{"formula": "ZnPt(CN)6", "sg": "Fm-3m", "xc": "DFT (r2SCAN)", "energy above the convex hull [meV per atom]": 391, "E_coh per atom [eV atom⁻¹]": 5.53, "ρ [g cm⁻³]": 2.34, "DFT+SOC formation energy [eV atom⁻¹]": 0.291}